Formula & Symmetry & System & Functional & Remark & Result & lab value \\
\hline
Ti4InGaC2 & P-6m2 & - & DFT (r2SCAN) & - & worst-axis resistivity scaling figure of merit ρ$_0$ × λ 73.6 ×10⁻¹⁶ Ω m² & - \\
Pd$_3$Ga$_2$Al$_8$ & Cmmm & - & DFT (r2SCAN) & - & ratio of absorption cross-section to particle volume for a small sphere suspended in water at wavelengths of 400 to 700 nm 9.8 μm²/μm³; ratio of absorption cross-section to particle volume for a small sphere suspended in water at wavelengths of 700 to 1350 nm 4.4 μm²/μm³ & - \\
Mg$_3$S$_2$Se & Immm & phosphorus atom occupying a sulfur lattice site (P$_{S}$), 1 in 18 & DFT-PBEsol & - & net μ$_{spin}$ per cell 1 μB; maximum local spin moment 0.349 μB & - \\
BaMgO$_2$ & P3$_1$21 & - & DFT (r2SCAN) & - & atomic volume 17 Å³/atom & - \\
ZnC & P6$_3$/mmc & - & r²SCAN+rVV10 & - & formation energy 0.1 eV per atom & - \\
CHCuN$_7$ & P2$_1$2$_1$2$_1$ & - & r²SCAN+rVV10 shifted to the HSE06 gap & - & RI at 589 nm (along a) 1.94; RI at 589 nm (along b) 2.21; index of refraction along c at a wavelength of 589 nm 1.71 & - \\
CoPO3F·3H2O & P-1 & (101) surface, ending in 2 H (out of OH2) over O, FH, O (out of OH2) and OH & r²SCAN+U+rVV10 & - & half the trace of the surface stress tensor (tensile positive) 0.4 N/m & - \\
Hf$_6$RuN & P$\bar{1}$ & - & DFT (r2SCAN) & - & shortest Hf–N distance 2.16 Å; shortest Hf–Ru distance 2.57 Å & - \\
B1 InN & - & - & DFT (r2SCAN) & - & ratio of bulk to shear moduli (K/G) 1.69; longitudinal elastic wave velocity (v$_l$) 6.26 km/s; transverse speed of sound 3.59 km/s; mean sound velocity v$_m$ 3.99 km/s; T$_{Debye}$ 511 K; minimum lattice thermal conductivity 1.4 W/(m K) & InN (wurtzite, P63mc): Debye temperature 660 K (calorimetric, calorimetry) \\
InSbSe & Pm & phosphorus atom occupying a selenium lattice site (P$_{Se}$), site 1a at 0.6 0 0.86, in the growth that favours it most & r²SCAN+rVV10 with HSE06 band edges & - & formation energy (E$_F$ = E$_g$/2) 0.63 eV & - \\
CsGaTiO$_4$ & Cm & - & DFT (r2SCAN) & - & valence-band separation E$_{v1}$ − E$_{v2}$ 0.07 eV & - \\
Fr$_4$K$_2$I$_5$Cl & P$\bar{3}$m1 & - & DFT (r2SCAN) & - & density 4.296 g cm⁻³; average nearest-neighbor distance 3.721 Å; lattice parameter along the a axis 5.286 Å; unit-cell edge length c 26.20 Å; average distance d$_{avg}$ from I to the 6 nearest atoms 3.852 Å; average distance d$_{avg}$ from Cl to the 6 nearest atoms 3.353 Å & - \\
Ca$_3$SbBO$_3$ & P6$_3$/mmc & - & r²SCAN with HSE06 band edges & only lower bounds & p-type pinning energy E$_{pin}$(p) − E$_{VBM}$ -0.26 eV; depth of the n-type pinning level below E$_C$ 0.60 eV & - \\
SrNi$_2$Al$_5$ & Immm & - & DFT (r2SCAN) & - & single-crystal elastic constant C11 165 GPa; single-crystal elastic constant C12 54.3 GPa; single-crystal elastic constant C13 34.8 GPa; single-crystal elastic constant C22 173 GPa; single-crystal elastic constant C23 56.6 GPa; single-crystal elastic constant C33 133 GPa & - \\
TiFeAs & P$\bar{6}$2m & - & PBEsol+DMFT at 600 K with a fixed double counting, paramagnetic & - & DMFT gap in the paramagnetic phase 0.0 eV; DMFT mass renormalization 2.84; Sommerfeld parameter γ per f.u. in dynamical mean-field theory (DMFT) 45.2 mJ/(mol K²); largest DMFT instantaneous local moment m$_{inst}$ along the spin quantisation axis 1.99 μB; largest screened local moment along one axis from paramagnetic DMFT 1.16 μB & - \\
Cu$_4$Co$_8$Sn$_3$Si & R$\bar{3}$m & at 2 GPa & DFT (r2SCAN) & - & magnetic moment 0.5 μB per atom & - \\
K$_2$ZrTaO$_6$ & Fm$\bar{3}$m & - & hybrid DFT (HSE06) & without LO-TO splitting & ω$_{max}$(Γ) 873 cm⁻¹ & - \\
Dy$_2$CBrCl & P3m1 & - & r²SCAN+rVV10 & - & valence-band separation E$_{v1}$ − E$_{v2}$ 0.00 eV & - \\
Ca$_2$Mg$_{12}$Ga$_7$ & P$\bar{3}$ & - & DFT (r2SCAN) & - & atomic volume 21 Å³/atom & - \\
B$_{28}$C$_3$ & P1 & - & hybrid DFT (HSE06) & - & calculated smallest valence-to-conduction band separation at the same k-point 2.31 eV & - \\
Al$_3$As$_2$Sb & P3m1 & - & PET-OMat-S (machine-learned potential) & - & softest optical mode frequency at q = 0 (negative if unstable) 51.70 cm⁻¹; average lattice thermal conductivity at 300 K 31.04 W/(m K); in-plane (⊥ c) lattice thermal conductivity at 300 K 35.66 W/(m K); κ$_{ph}$ ∥ c at 300 K 21.79 W/(m K); κ$_l$,avg (300 K, no isotope scattering) 31.36 W/(m K) & - \\
Tl$_4$ThTe$_4$ & C2/m & - & r²SCAN+rVV10 & - & Tl root mean square displacement (1D RMSD) at 298 K 0.181 Å; Th root mean square displacement (1D RMSD) at 298 K 0.117 Å; Te root mean square displacement (1D RMSD) at 298 K 0.138 Å & - \\
YbPtIn$_2$ & Cmcm & - & DFT (r2SCAN) & - & single-crystal elastic constant C11 123 GPa; single-crystal elastic constant C12 65.6 GPa; single-crystal elastic constant C13 79.8 GPa; single-crystal elastic constant C22 122 GPa; single-crystal elastic constant C23 61.2 GPa; single-crystal elastic constant C33 108 GPa & - \\
CoPd2Pt2 & I4/mmm & - & DFT (r2SCAN) & - & bulk elastic modulus 216 GPa & - \\